Simulation summary

Within r²SCAN+rVV10, Bi3 Ni2 (R-3c) is found to have a calculated band gap of 0.00 eV.

Ag1 Cl5 K1 Zn1 (C2/c) was studied in HSE06, where its calculated band gap equals 1.14 eV.

C7H6ClNO2 (P-1) (under 1.5 GPa) was studied in TASK, where its calculated band gap equals 4.15 eV.

Mg3Al4Mo(HPO4)4(PO4)4·8H2O (P1) was studied in PBE0, where its calculated band gap equals 3.45 eV.